Simulation summary

* NiIBr (#160): DFT (LDA) unit cell volume (hexagonal axes) 221.1 Å³, number of formula units Z 3, volume per atom 24.57 Å³
* Hf3As2S3 (P-62m): MACE-MPA-0 (machine-learned potential) unit cell volume 161.1 Å³, number of formula units Z 1, volume per atom 20.13 Å³